When RaSiO3 (Pm-3m) is calculated with r²SCAN, the m*_DOS,e is 0.18 m_e, the density of states effective mass of holes m_dh is 5.77 m_e, the electron effective mass in the lightest direction is 0.19 m_e, the m*_e along the heaviest axis is 0.19 m_e, the energy separation between the CBM and the opposite-spin conduction band edge is 0.00 eV and the minimum splitting between the top two valence bands near the VBM is 0.00 eV.